## Ti2VC2 [C2/m]
r2SCAN meta-GGA results
unit cell volume (20 atoms): 228.4 Å³

## V3Al3Bi2Sb [C2]
DFT (PBE) results
unit cell volume: 328.2 Å³
number of atoms in the cell: 18

## PdTi<sub>11</sub>P<sub>8</sub> [Pbam, No. 55]
r2SCAN meta-GGA results
unit cell volume (40 atoms): 602.0 Å³

## SrSnS2 [P21/m]
DFT (PBEsol) results
unit cell volume (8 atoms): 204.9 Å³
volume per atom: 25.61 Å³

## Rh3GaSb [P4/nmm]
r2SCAN meta-GGA results
unit cell volume (10 atoms): 162.9 Å³

## Al<sub>5</sub>P<sub>2</sub>As<sub>3</sub> [I-4m2, No. 119]
r2SCAN meta-GGA results
unit cell volume: 437.6 Å³
number of atoms in the cell: 20
volume per atom: 21.88 Å³

## Nb5CrC3N3 [P3m1]
PET-OMat-S (machine-learned potential) results
unit cell volume (12 atoms): 130.8 Å³

## V<sub>7</sub>HfMnAg<sub>7</sub>F<sub>48</sub> [C2/m, No. 12]
r2SCANh results
unit cell volume (Z = 2): 1974 Å³